Simulation summary

monoclinic Cl2Hg2O2Sr (No. 14), point defect Li(Hg), Wyckoff 4e, x = 0.4, y = 0.67, z = 0.37; r2SCAN with HSE06 band edges; acceptor ionization energy (0/−): 1.30 eV; acceptor level (0/−) below Ec: 1.78 eV
CaSn(BO3)2 (R-3), O vacancy; hybrid DFT (HSE06) (remark: further charges may be stable); transition level (2+/0) above Ev: 3.23 eV; transition level (2+/0) below Ec: 2.65 eV
orthorhombic CdGaNO (No. 29), point defect H(i); r2SCAN with HSE06 band edges; donor level (+/0) above Ev: 1.63 eV; donor ionization energy (+/0): 0.02 eV
hexagonal lanthana (No. 164), F(O)-Si(La) pair; PBE0; transition level (2+/0) above Ev: 4.94 eV
orthorhombic disilicon dinitride oxide (No. 36), O(N)-V(N) pair; hybrid DFT (HSE06) (remark: O_N–v_N(-4) may not be converged; at or just beyond a band edge in HSE06); transition level (2−/4−) above Ev: 6.77 eV; transition level (2−/4−) below Ec: -0.17 eV
monoclinic hafnia, point defect N(i); DFT (r2SCAN) (remark: N_i(-3) can rearrange into a lower defect; the host may rearrange around N_i(-3); N_i can rearrange into a lower defect); transition level (−/3−) above Ev: 2.92 eV
wollastonite (calcium metasilicate) (No. 2), point defect V(Ca), Wyckoff 2i, at 0.03 0.25 0.01 in direct coordinates; r2SCAN with HSE06 band edges; double acceptor level (−/2−) above Ev: 2.68 eV; double acceptor level (−/2−) below Ec: 3.99 eV
corundum (aluminum oxide), C(Al)-F(O) pair; PBE0 (remark: C_Al–F_O(-3) has rearranged away from the named sites; C_Al–F_O can rearrange into a lower defect); transition level (0/3−) above Ev: 5.81 eV
stetindite (cerium(IV) silicate), point defect V(Ce); hybrid DFT (HSE06); acceptor ionization energy (0/−): 1.31 eV; acceptor level (0/−) below Ec: 1.87 eV; double acceptor level (−/2−) above Ev: 1.34 eV; double acceptor level (−/2−) below Ec: 1.84 eV; transition level (2−/4−) above Ev: 1.50 eV; transition level (2−/4−) below Ec: 1.68 eV
α-quartz silicon dioxide (No. 154), Mg(Si)-K(i) pair; PBE0; acceptor ionization energy (0/−): 2.63 eV
melt-quenched amorphous ZrAlO (atomic ratio Zr:Al:O = 18.2:18.2:63.6), point defect F(O), site-averaged; hybrid DFT (HSE06) (remark: this method failed its lab check; a learned potential made the glass; the carrier often lies away from the defect); donor level (+/0) above Ev: 4.42 eV; donor ionization energy (+/0): 0.85 eV; acceptor ionization energy (0/−): 4.81 eV; acceptor level (0/−) below Ec: 0.46 eV; transition level (+/−) above Ev: 4.62 eV; transition level (+/−) below Ec: 0.65 eV
orthorhombic tantalum(V) nitride (No. 63), point defect C(Ta), crystallographic site 8f, atomic coordinates (0, 0.13, 0.56); DD-RSH-CAM; transition level (3+/−) above Ev: 1.12 eV; transition level (3+/−) below Ec: 1.23 eV
Ruddlesden-Popper Ca3O7Ti2, point defect Nb(Ti); DD-RSH-CAM (remark: further charges may be stable); donor level (+/0) above Ev: 4.67 eV
2H-molybdenum disulphide, V(Mo)-H(i) pair; DFT (r2SCAN) (remark: v_Mo–H_i(-3) may not be converged); triple acceptor level (2−/3−) above Ev: 1.11 eV
monoclinic Bi2O2Se3Sr2 (No. 12), point defect F(Se), Wyckoff 4i, at 0.37 0 0.29 in direct coordinates; r2SCAN with HSE06 band edges (remark: further charges may be stable); transition level (+/−) above Ev: 1.01 eV; transition level (+/−) below Ec: 0.68 eV
orthorhombic Cd2HgTe3 (No. 36), point defect Li(Cd); r2SCAN+rVV10 with HSE06 band edges; acceptor ionization energy (0/−): 0.04 eV; acceptor level (0/−) below Ec: 1.02 eV
titanite-type AlCaFO4Si, point defect N(O), crystallographic site 8f, atomic coordinates (0.1, 0.21, 0.61); r2SCAN with HSE06 band edges; double donor level (2+/+) above Ev: 1.34 eV; double donor level (2+/+) below Ec: 5.93 eV; donor level (+/0) above Ev: 1.41 eV; donor ionization energy (+/0): 5.85 eV
orthorhombic AlGa2N3 (No. 44), point defect Gd(Ga); r2SCAN with HSE06 band edges (remark: 4f levels left out); donor level (+/0) above Ev: 0.26 eV; donor ionization energy (+/0): 3.50 eV
rhombohedral AlIn3O6 (No. 148), point defect V(Al), at (0, 0, 0), Wyckoff 3a; hybrid DFT (HSE06) (remark: further charges may be stable); double donor level (2+/+) above Ev: 0.32 eV; double donor level (2+/+) below Ec: 3.02 eV; donor level (+/0) above Ev: 1.39 eV; donor ionization energy (+/0): 1.95 eV; transition level (0/3−) above Ev: 1.80 eV; transition level (0/3−) below Ec: 1.53 eV
tetragonal Ba2HfO6Ti (No. 99), point defect Hf(Ba); r2SCAN with HSE06 band edges (remark: further charges may be stable); double donor level (2+/+) above Ev: 3.56 eV
monoclinic tin(IV) sulfite (No. 14), point defect Al(Sn); hybrid DFT (HSE06) (remark: further charges may be stable); acceptor ionization energy (0/−): 1.09 eV; acceptor level (0/−) below Ec: 3.29 eV
Cu2ZnSiSe2S2 (C2), Al on Zn's site; r2SCAN with HSE06 band edges (remark: further charges may be stable); transition level (+/−) above Ev: 1.97 eV; transition level (+/−) below Ec: 0.09 eV
triclinic Al17N3O21 (No. 1), point defect V(O), at (0.84, 0.58, 0.82), Wyckoff 1a; hybrid DFT (HSE06) (remark: further charges may be stable); double donor level (2+/+) above Ev: 2.24 eV; double donor level (2+/+) below Ec: 3.63 eV; donor level (+/0) above Ev: 2.67 eV; donor ionization energy (+/0): 3.20 eV
tetragonal HgS2Zn (No. 115), point defect S(Zn); hybrid DFT (HSE06); double donor level (2+/+) above Ev: 0.07 eV; double donor level (2+/+) below Ec: 1.47 eV; donor level (+/0) above Ev: 0.63 eV; donor ionization energy (+/0): 0.91 eV
tetragonal Ag5CsTe3 (No. 136), point defect Sr(Ag), 4g site at (0.18, 0.82, 0); DD-RSH-CAM; donor level (+/0) above Ev: 0.67 eV; donor ionization energy (+/0): 0.01 eV
melt-quenched amorphous ZrSiO (atomic ratio Zr:Si:O = 16.7:16.7:66.7), point defect Cu(i), site-averaged; hybrid DFT (HSE06) (remark: this method failed its lab check; a learned potential made the glass); double donor level (2+/+) above Ev: 1.90 eV; double donor level (2+/+) below Ec: 3.67 eV; donor level (+/0) above Ev: 4.85 eV; donor ionization energy (+/0): 0.72 eV; acceptor ionization energy (0/−): 4.58 eV; acceptor level (0/−) below Ec: 0.98 eV
KNaLaNbO5 (P4/nmm), Ba on K's site; DD-RSH-CAM (remark: further charges may be stable); donor level (+/0) above Ev: 5.76 eV; donor ionization energy (+/0): 1.00 eV
rhombohedral Ga3O7P (No. 160), point defect Li(i); hybrid DFT (HSE06); donor level (+/0) above Ev: 5.37 eV; donor ionization energy (+/0): 0.06 eV
orthorhombic As2CsSe3 (No. 62), point defect I(Se), Wyck. 4c, x/a = 0.09, y/b = 0.25, z/c = 0.59; hybrid DFT (HSE06); donor level (+/0) above Ev: 1.33 eV; donor ionization energy (+/0): 0.74 eV; acceptor ionization energy (0/−): 1.39 eV; acceptor level (0/−) below Ec: 0.69 eV
monoclinic C2LiO2 (No. 12), point defect N(O), 4h position, fractional coordinates 0, 0.26, 0.5; hybrid DFT (HSE06); acceptor ionization energy (0/−): 2.46 eV; acceptor level (0/−) below Ec: 1.24 eV
melt-quenched amorphous AlSiO (atomic ratio Al:Si:O = 25:12.5:62.5), point defect N(O), site-averaged; hybrid DFT (HSE06) (remark: this method failed its lab check; a learned potential made the glass; HSE06 spreads holes too much in silica); donor level (+/0) above Ev: 1.29 eV; donor ionization energy (+/0): 4.45 eV; acceptor ionization energy (0/−): 2.42 eV; acceptor level (0/−) below Ec: 3.31 eV; transition level (+/−) above Ev: 1.86 eV; transition level (+/−) below Ec: 3.88 eV
In2Se3 (Imm2), In on Se's site, site 2a at 0 0 0.28; r2SCAN+rVV10 with HSE06 band edges (remark: further charges may be stable); transition level (+/−) above Ev: 1.08 eV; transition level (+/−) below Ec: 0.05 eV